First-principles data

- Hf2GaN in R-3m, No. 166: HISS density of states within about 0.4 eV of the Fermi energy 0.282 states/eV per atom
- Y2RuNi in P4/mmm, No. 123: HSE06 hybrid DFT C33 180.1 GPa, C44 39.33 GPa, VRH Poisson's ratio 0.287, longitudinal sound velocity vl (polycrystalline) 4.826 km/s, polycrystalline transverse sound velocity 2.638 km/s, Debye temperature (elastic) 326.4 K
- Ta2Nb2Pd in Fmmm: r2SCAN meta-GGA (remark: metallic, and in good metals electrons carry most of the heat) B/G 4.25, longitudinal wave speed cL 4.49 km/s, S-wave velocity VS 1.90 km/s, Debye sound velocity vD 2.15 km/s, Debye temperature 247 K, minimum lattice thermal conductivity κ_min 0.69 W m⁻¹ K⁻¹
- CoPdNi2 in R3m, No. 160, -1.2% biaxial strain in the (0001) plane: HSE06 hybrid DFT calculated energy band gap 0.00 eV
- ZnS (zinc sulfide) in P3m1, No. 156: r2SCAN meta-GGA maximum longitudinal piezoelectric coefficient e33* 0.16 C m⁻², maximum longitudinal piezoelectric coefficient d33* 1.6 pC/N, largest shear component of the piezoelectric strain tensor 3.0 pC/N, magnitude of the piezoelectric charge constant under hydrostatic pressure 0.3 pC/N, highest longitudinal piezoelectric coefficient g 21.4 mV m/N, maximum thickness-mode electromechanical coupling coefficient k_t² 0.2 %
- SrHf4(AsO4)6 in R-3, No. 148: r2SCAN meta-GGA Sr-projected ⟨ωph⟩ 101 cm^-1, Hf-projected ⟨ωph⟩ 160 cm^-1, As-projected ⟨ωph⟩ 346 cm^-1, O-projected ⟨ωph⟩ 462 cm^-1
- WSe2 in P-6m2: r2SCAN+rVV10 shifted to the HSE06 gap calculated excess of the optical onset over the energy gap 0.12 eV, photon energy at which the direct absorption coefficient reaches 10 μm⁻¹ 2.09 eV, ideal solar cell efficiency for a 0.5 μm thick absorber with direct absorption only 20.9 %
- RbNa2NpCl6 in R3, No. 146: r2SCAN+rVV10 Np magnetic moment 3.70 μ_B
- RbV5Se8 in C2/m, No. 12: r2SCAN meta-GGA density ρ 5.29 g/cc
- CoAgAl6 in P-6m2, No. 187: r2SCAN meta-GGA atomic volume 15.6 Å³/atom
- ZrNb3N4(11-20) surface in P-6m2, No. 187: r2SCAN meta-GGA specific surface energy 2.70 J/m²
- Ta2NbGe3C6 in P3m1: HSE06 hybrid DFT formation energy from the elements 0.29 eV per atom
- GaAl2As3 in P31m: GFN1-xTB (tight binding) lowest optical-branch frequency at the BZ center (negative for an imaginary mode) 42.32 cm^-1
- PbSbF7 in P-1: HSE06 hybrid DFT calculated energy band gap 5.52 eV
- Cu3Au-type Pt3Sn, +0.5% biaxial strain in the (111) plane: r2SCAN meta-GGA lowest optical-branch frequency at the BZ center (negative for an imaginary mode) 83.52 cm^-1
- GdNi2O4 in C2/c, No. 15: r2SCAN+U elastic stiffness C11 204 GPa, elastic stiffness C12 109 GPa, elastic stiffness C13 124 GPa, elastic stiffness C22 391 GPa, elastic stiffness C23 139 GPa, elastic stiffness C33 224 GPa
- AgBiCr2O8(112) surface in I-4, No. 82, terminated by O over O and O, from the bulk band edges: HSE06 hybrid DFT surface ionization energy 7.84 eV
- ScTiSbO6 in P-31c, No. 163, Si substitutional on Sb, in the growth that favours it most: r2SCAN with HSE06 band edges defect formation energy at mid-gap 1.32 eV
- In4GaN4As in I-4m2, No. 119: r2SCAN meta-GGA R at 589 nm 20.41 %, index of refraction at 589 nm 2.613, k at 589 nm 0.279, index of refraction at 193 nm 1.965, k at 193 nm 2.006
- C15 ZrMo2: r2SCAN meta-GGA real dielectric function ε1(633 nm) 0.14, optical dielectric constant (imaginary part, 633 nm) 41
- TmZn2 in Imma, No. 74: r2SCAN meta-GGA modulus of rigidity (G) 51 GPa, modulus of elasticity in tension 127 GPa
- EuNpO4 in C2/c, No. 15: r2SCAN meta-GGA nearest-neighbour Np–O distance 1.98 angstrom, nearest-neighbour Eu–O distance 2.38 angstrom
- CaMnP2O7 in P-1: r2SCAN+U and HSE06 electronic dielectric constant 2.78, ε0 − ε∞ 5.77, index of refraction (n) 1.67, Δn 0.015, below-bandgap Fresnel reflectance 0.063, αel 11.6 Å³ per formula unit
- Co7Ag in Fmm2, No. 42, +3% biaxial strain in the (001) plane: r2SCAN meta-GGA total magnetic moment per atom 1.59 μB/atom